DFT results

| compound | space group | method | remark | result |
|---|---|---|---|---|
| Pb4SnS5 | I4/mmm, #139 | DFT (PBEsol) | - | volume of the unit cell (Z = 2) 503.8 Å³; volume per atom 25.19 Å³ |
| Ti4NbMoNi2 | P4/mmm, #123 | HSE06 hybrid DFT | - | volume of the unit cell (8 atoms) 119.1 Å³ |
| C4Br2F6Te | C2/c, #15 | PET-MAD-S 1.6+D3(BJ) (machine-learned potential) | - | volume of the unit cell 958.6 Å³; number of formula units Z 4; volume per atom 18.43 Å³ |
| Ca2CN2H2 | P-3m1 | AM05 | - | volume of the unit cell 97.28 Å³; number of formula units Z 1 |
| ZrTi3O8 | P2 | rigid-ion Morse (force field) | - | volume of the unit cell 131.3 Å³; number of formula units Z 1; volume per atom 10.94 Å³ |
| Re2MoO9 | Cmmm | PET-OMAD-S (machine-learned potential) | - | volume of the unit cell 350.8 Å³; number of formula units Z 2; volume per atom 14.62 Å³ |
| YAuGe | P6_3mc, #186 | DFT-LDA | - | volume of the unit cell 118.6 Å³; number of formula units Z 2; volume per atom 19.76 Å³ |
| Zr2O2SeS | P4mm, #99 | r2SCAN+rVV10 | - | volume of the unit cell (Z = 1) 85.74 Å³ |
| BaSn4P5 | R-3m, #166 | r2SCAN meta-GGA | - | volume of the unit cell (hexagonal axes, Z = 3) 698.1 Å³ |
| LaZnAsO | R-3m, #166 | r2SCAN+rVV10 | - | volume of the unit cell (hexagonal axes, 24 atoms) 462.2 Å³ |
| SmB6O8[B(OH)3](OH)5 | P-1, #2 | r2SCAN+rVV10 | - | volume of the unit cell 570.2 Å³; number of atoms in the cell 64; volume per atom 8.910 Å³ |
| VW2Mn5B2 | P4/mbm, #127 | r2SCAN meta-GGA | - | volume of the unit cell (20 atoms) 214.8 Å³ |
| Ti2Ir4Ni2B | I4/mmm, #139 | DFT (PBEsol) | - | volume of the unit cell 229.1 Å³; number of formula units Z 2 |
| VNbC2 | P4/mmm, #123 | PET-OMat-S (machine-learned potential) | - | volume of the unit cell (Z = 1) 41.49 Å³; volume per atom 10.37 Å³ |
| Sc3As2S | C2/m, #12 | r2SCAN+rVV10 | - | volume of the unit cell 465.8 Å³; number of formula units Z 4 |
| Pd3Ni3CuAu2In3 | P-1, #2 | SevenNet-0 (machine-learned potential) | doubtful: it relaxed to a cell whose proportions differ from the given one's by over 8% | volume of the unit cell (Z = 1) 187.1 Å³ |
| MoRu | P-6m2 | DFT (PBEsol) | - | volume of the unit cell (2 atoms) 28.62 Å³ |
| Li3In2 | R-3m, #166 | PET-OMAD-S (machine-learned potential) | - | volume of the unit cell (hexagonal axes, Z = 3) 276.3 Å³; volume per atom 18.42 Å³ |
| FeCoSn4 | I422, #97 | r2SCAN meta-GGA | doubtful | volume of the unit cell (12 atoms) 227.4 Å³ |
| MgPd5Zn2 | I4/mmm, #139 | DFT (PBEsol) | - | volume of the unit cell 229.3 Å³; number of atoms in the cell 16 |
| HfWO4 | Cmmm | r2SCAN meta-GGA | - | volume of the unit cell 143.0 Å³; number of formula units Z 2 |
| Cd3Zn2Te5 | Cm, #8 | HSE06 hybrid DFT | - | volume of the unit cell 653.3 Å³; number of formula units Z 2 |
| GdOs2GeSi | I4mm, #107 | r2SCAN meta-GGA | - | volume of the unit cell 173.5 Å³; number of formula units Z 2 |
| Fe8Ti3O18 | P3, #143 | r2SCAN+U | - | volume of the unit cell 303.6 Å³; number of atoms in the cell 29 |
| Ga4As3N | Pm-3m, #221 | GFN1-xTB (tight binding) | - | volume of the unit cell 139.3 Å³; number of formula units Z 1 |
| CuMg2InTe4 | I-42m | r2SCAN+rVV10 | - | volume of the unit cell 508.2 Å³; number of atoms in the cell 16; volume per atom 31.76 Å³ |
| C12H14CoLiN10O2 | C2/c, #15 | r2SCAN+rVV10 | - | volume of the unit cell 1797 Å³; number of atoms in the cell 160; volume per atom 11.23 Å³ |
| CeSn3 | Pm-3m | optB86b-vdW | - | volume of the unit cell 103.2 Å³; number of atoms in the cell 4 |
| LiScB2C2 | P-6m2, #187 | r2SCAN meta-GGA | - | volume of the unit cell 50.16 Å³; number of atoms in the cell 6 |
| Nd4InSbS9 | P43212 | PBE0 | - | volume of the unit cell 2906 Å³; number of atoms in the cell 120 |
| SnWO4 (tin tungstate) | C2/c, #15 | r2SCAN meta-GGA | - | volume of the unit cell 356.9 Å³; number of atoms in the cell 24; volume per atom 14.87 Å³ |
| Au5PS4Cl2 | Cm, #8 | DFT (PBEsol) | - | volume of the unit cell (Z = 2) 530.1 Å³ |